compound; space group; system; method; result
BNZr3; R-3; -; DFT-PBEsol; "lowest optical phonon frequency at Γ (imaginary shown as negative) 126.7 cm^-1; phonon contribution to the basal-plane electrical resistivity at 300 K 93.40 uOhm cm; phonon-induced electrical resistivity in the c direction at 300 K 94.77 uOhm cm; total EPC strength λ 0.636; electron mean free path at 300 K 2.298 nm"
AsCa4Cd; P4/mmm; -; DFT-PBEsol; "lowest optical phonon frequency at Γ (imaginary shown as negative) 61.08 cm^-1; phonon contribution to the basal-plane electrical resistivity at 300 K 19.98 uOhm cm; phonon-induced electrical resistivity in the c direction at 300 K 71.92 uOhm cm; total EPC strength λ 0.160; electron mean free path at 300 K 11.97 nm"
Cd3Cu; P4/mmm; -; DFT-PBEsol; lowest optical phonon frequency at Γ (imaginary shown as negative) 53.44 cm^-1
Cd2HgMg3S6; P3m1; -; DFT-HSE06; lowest optical phonon frequency at Γ (imaginary shown as negative) 26.88 cm^-1
As2Ba2Sr; P-3m1; (0001) plane strained biaxially by -0.75%; DFT (LDA); lowest optical phonon frequency at Γ (imaginary shown as negative) 70.30 cm^-1
Sr2P2O2S3; C2/m; -; DFT-PBEsol; lowest optical phonon frequency at Γ (imaginary shown as negative) -238.8 cm^-1
HfCoZn; Cmcm; -; DFT-HSE06; lowest optical phonon frequency at Γ (imaginary shown as negative) 117.5 cm^-1
Cd3SeTe5Zn3; Cm; -; rVV10; lowest optical phonon frequency at Γ (imaginary shown as negative) 31.36 cm^-1